DFT results

AM05 predicts that Ga2Al2N3As (space group Cm) has a density of states within about 0.2 eV of the Fermi level of 0.080 states/eV per atom. HSE12s predicts that ScAu2Cd (space group Fm-3m) has a density of states within about 0.2 eV of the Fermi level of 0.412 states/eV per atom and a mean Fermi velocity of 8.801 10⁵ m/s.